Computed values

gallium monoiodide (GaI) (Cmcm, #63) / r²SCAN / clamped-ion dielectric permittivity ε(∞): 9.38
ZrIrBi (F-43m) / r²SCAN / clamped-ion dielectric permittivity ε(∞): 18.33 / lowest optical phonon frequency at Γ: 147 cm⁻¹ / highest phonon frequency: 201 cm⁻¹
Cl<sub>5</sub>CsLi<sub>4</sub> (Amm2, #38) / r²SCAN / clamped-ion dielectric permittivity ε(∞): 2.48 / lowest optical phonon frequency at Γ: 46 cm⁻¹ / highest Γ-point phonon frequency including LO–TO splitting: 443 cm⁻¹ / mean infrared-active phonon frequency: 93 cm⁻¹
LaO<sub>4</sub>Rb<sub>5</sub> (Pmmn, #59) / r²SCAN / clamped-ion dielectric permittivity ε(∞): 2.92 / frequency of the lowest-lying optical mode: 38 cm⁻¹ / highest phonon frequency: 498 cm⁻¹
AlKO<sub>6</sub>Si<sub>2</sub> (P2<sub>1</sub>, #4) / r²SCAN / clamped-ion dielectric permittivity ε(∞): 2.25 / frequency of the lowest-lying optical mode: 69 cm⁻¹ / highest Γ-point phonon frequency including LO–TO splitting: 1189 cm⁻¹ / reciprocal effective permittivity for polarons (1/ε∞ − 1/ε0): 0.259; vs measured: AlKO6Si2 (leucite, I41/a): electronic permittivity 2.27 (above 10^12 Hz)
BaNdO(BO3) (P-62m) / r²SCAN / clamped-ion dielectric permittivity ε(∞): 3.50 / lowest optical phonon frequency at Γ: 54 cm⁻¹ / highest Γ-point phonon frequency including LO–TO splitting: 1363 cm⁻¹ / mean infrared-active phonon frequency: 151 cm⁻¹
Ba2LaBiO6 (C2/m) / HSE / clamped-ion dielectric permittivity ε(∞): 4.12 / frequency of the lowest-lying optical mode: 54 cm⁻¹ / highest phonon frequency: 666 cm⁻¹
lithium boron nitride (Li<sub>3</sub>BN<sub>2</sub>) (C2/m, #12) / r²SCAN / clamped-ion dielectric permittivity ε(∞): 3.63
F<sub>6</sub>HfHg (I4/m, #87) / r²SCAN / clamped-ion dielectric permittivity ε(∞): 2.20 / lowest optical phonon frequency at Γ: -27 cm⁻¹ / highest Γ-point phonon frequency including LO–TO splitting: 642 cm⁻¹
WO2F2 (Fmm2) / r²SCAN / clamped-ion dielectric permittivity ε(∞): 3.73
O<sub>6</sub>ScSr<sub>2</sub>Ta (I4/m, #87) / r²SCAN / clamped-ion dielectric permittivity ε(∞): 4.30 / lowest optical phonon frequency at Γ: -47 cm⁻¹ / highest Γ-point phonon frequency including LO–TO splitting: 841 cm⁻¹
B<sub>2</sub>Li<sub>3</sub>O<sub>6</sub>Y (P2<sub>1</sub>/c, #14) / r²SCAN / clamped-ion dielectric permittivity ε(∞): 2.82 / lowest optical phonon frequency at Γ: 86 cm⁻¹ / highest Γ-point phonon frequency including LO–TO splitting: 1390 cm⁻¹ / mean infrared-active phonon frequency: 179 cm⁻¹
LuIn6P7S28 (I-4) / r²SCAN / clamped-ion dielectric permittivity ε(∞): 5.26
LuO<sub>2</sub>Rb (I-42d, #122) / r²SCAN / clamped-ion dielectric permittivity ε(∞): 2.96 / lowest optical phonon frequency at Γ: 63 cm⁻¹ / highest Γ-point phonon frequency including LO–TO splitting: 695 cm⁻¹
GeOS (Cmc2<sub>1</sub>, #36) / r²SCAN / clamped-ion dielectric permittivity ε(∞): 4.12
strontium bromide iodide (SrIBr) (Pnma, #62) / r²SCAN / clamped-ion dielectric permittivity ε(∞): 3.92